We ran r2SCAN on HoCuPb in P63mc and found that its unit cell volume (6 atoms) is 131.7 Å³ and its volume per atom is 21.95 Å³.

We ran PBEsol on layered perovskite Rb2MgF4 and found that its unit cell volume (Z = 2) is 225.6 Å³ and its volume per atom is 16.12 Å³.